Calculated properties

Na₂ZrO₃ in Cmmm by DFT-HSE06 => cell volume V 154.8 Å³, number of atoms in the cell 12, volume per atom 12.90 Å³
Sc₂SbSe in Pmmn by HSEsol => cell volume V 180.2 Å³, number of formula units Z 2, volume per atom 22.53 Å³
Rb₂TlGaCl₆ in P4/mmm by DFT-r2SCAN => cell volume V (10 atoms) 305.1 Å³
ZnSc2S4 in Fd-3m by DFT-r2SCAN => cell volume 1155 Å³, number of formula units Z 8
HfZrNiP in P2₁/m by DFT-r2SCAN => unit-cell volume 131.2 Å³, number of formula units Z 2, volume per atom 16.40 Å³
Ba2RuInO6 in Fm-3m by DFT-PBEsol (remark: not the ground state) => unit cell volume (40 atoms) 545.8 Å³
BaAgZn₆ in P4/mmm by PET-MAD-S 1.6 (machine-learned potential) => volume of the unit cell 162.8 Å³, number of atoms in the cell 8
SiGeC₄N₈ in P4̄3m by DFT-PBE => unit cell volume 313.4 Å³, number of formula units Z 1
In₅Ga₂Sb₇ in I4̄m2 by PET-OMat-S (machine-learned potential) => unit cell volume (Z = 2) 970.0 Å³
Sc₂CuAg₃ in P4mm by DFT-r2SCAN => unit cell volume (6 atoms) 105.9 Å³
stannite-type CuZn₂InSe₄ by r²SCAN+rVV10 => volume of the conventional unit cell (16 atoms) 372.8 Å³
Y₂Co₂GeC in Immm by DFT-r2SCAN => volume of the conventional unit cell (Z = 2) 201.8 Å³